DFT results

| Compound | Space group | Case | Theory | Remark | Result |
|---|---|---|---|---|---|
| Co1 Fe4 Mn4 | I4/mmm | - | SevenNet-l3i5 (machine-learned potential) | - | Voigt–Reuss–Hill shear modulus 110.7 GPa; aggregate Young's modulus Y (VRH) 289.4 GPa; single-crystal elastic constant C11 469.3 GPa; single-crystal elastic constant C12 53.61 GPa; single-crystal elastic constant C13 219.4 GPa; single-crystal elastic constant C33 337.0 GPa |
| alpha-zinc molybdate | - | holes | HSE06 + spin-orbit coupling | The holes are so heavy that they may hop rather than move in bands, which the calculation assumes | S (300 K, doping 1e+18 cm⁻³) 733 uV/K; S (300 K, doping 1e+19 cm⁻³) 535 uV/K; S (300 K, doping 1e+20 cm⁻³) 336 uV/K; S (300 K, doping 1e+21 cm⁻³) 137 uV/K |